First-principles data

perovskite potassium nickel trifluoride by DFT (r2SCAN) -> elastic modulus C33 176 GPa, elastic modulus C44 39.2 GPa, elastic modulus C66 39.2 GPa
Sc3Ir2Sn3 (P-62m) by DFT-PBEsol -> elastic modulus C33 179.0 GPa, elastic modulus C44 71.90 GPa, isotropic Poisson ratio (VRH) 0.268, speed of sound (longitudinal, polycrystalline) 4.619 km/s, transverse elastic wave velocity in the polycrystal 2.600 km/s, Θ_D (elastic) 321.0 K
Y2O2ClI (P4mm) by DFT-PBEsol -> elastic modulus C33 15.08 GPa, elastic modulus C44 13.48 GPa, isotropic Poisson ratio (VRH) 0.195, speed of sound (longitudinal, polycrystalline) 3.543 km/s, transverse elastic wave velocity in the polycrystal 2.181 km/s, Θ_D (elastic) 262.0 K
B2 nickel monoaluminide (Pm-3m) by B3LYP -> elastic modulus C33 218 GPa, elastic modulus C44 102 GPa, elastic modulus C66 102 GPa; vs experiment: C44 = 113 GPa (β2 (CsCl type), single crystal, 298 K)
W3Mo3Al2C4 (P-3m1) by DFT-PBEsol -> elastic modulus C33 390.4 GPa, elastic modulus C44 114.0 GPa, isotropic Poisson ratio (VRH) 0.301, speed of sound (longitudinal, polycrystalline) 6.070 km/s, transverse elastic wave velocity in the polycrystal 3.238 km/s, Θ_D (elastic) 466.9 K
Ti3Mo3RhCu (R3) by DFT-PBEsol -> elastic modulus C33 290.1 GPa, elastic modulus C44 112.2 GPa, isotropic Poisson ratio (VRH) 0.312, speed of sound (longitudinal, polycrystalline) 6.209 km/s, transverse elastic wave velocity in the polycrystal 3.246 km/s, Θ_D (elastic) 441.0 K
half-Heusler titanium cobalt antimonide by PBE+D3 -> elastic modulus C33 286 GPa, elastic modulus C44 74.7 GPa, elastic modulus C66 74.7 GPa
C49 zirconium disilicide by BEEF-vdW -> elastic modulus C33 281 GPa, elastic modulus C44 108 GPa, elastic modulus C66 111 GPa
CrOCl (chromium(III) oxychloride) (Pmmn) by DFT (LDA) -> elastic modulus C33 34.8 GPa, elastic modulus C44 13.2 GPa, elastic modulus C66 37.0 GPa
half-Heusler HfCoSb (F-43m) by LAK -> elastic modulus C33 286 GPa, elastic modulus C44 77.0 GPa, elastic modulus C66 77.0 GPa
GdAlO3 perovskite (Pnma) by DFT (LDA) -> elastic modulus C33 396 GPa, elastic modulus C44 143 GPa, elastic modulus C66 157 GPa
CuZn2BS4 (I-4) by DFT-PBEsol -> elastic modulus C33 136.2 GPa, elastic modulus C44 61.28 GPa, max. Γ phonon freq. (computed cell) 632.4 1/cm, isotropic Poisson ratio (VRH) 0.298, speed of sound (longitudinal, polycrystalline) 6.146 km/s, transverse elastic wave velocity in the polycrystal 3.296 km/s